Simulation summary

Na2Be4(B2O5)(BO3)2 in P1, No. 1 was studied in HSE, where its conventional cell volume equals 1618 Å³ and its number of formula units Z equals 8.
Within PBEsol+D3(BJ), MgCdHgZnO4 in Cm, No. 8 is found to have a volume of the conventional unit cell of 221.2 Å³ and a number of formula units Z of 2.
Zr2TaSi2 in P4/mbm, No. 127 was studied in LAK, where its cell volume V equals 181.0 Å³ and its number of formula units Z equals 2.
Sr2CoFeO6 in P4/mmm, No. 123 was studied in r²SCAN, where its conventional cell volume equals 110.7 Å³, its number of atoms in the cell equals 10 and its volume per atom equals 11.07 Å³.
Within GGA-PBEsol, iron(III) selenide (Fe2Se3) in R-3, No. 148 is found to have a cell volume (hexagonal axes, 30 atoms) of 481.6 Å³ and a volume per atom of 16.05 Å³.
Within MACE-MPA-0 (machine-learned potential), LaRh2B2O in I4/mmm is found to have a cell volume V of 151.8 Å³ and a number of atoms in the cell of 12.
Within EAM (force field), L11 CuNi in R-3m is found to have a volume of the conventional unit cell (hexagonal axes) of 67.95 Å³ and a number of atoms in the cell of 6.
Within PET-MAD-S 1.6 (machine-learned potential), clausthalite (lead selenide) is found to have a unit-cell volume of 236.7 Å³, a number of formula units Z of 4 and a volume per atom of 29.59 Å³.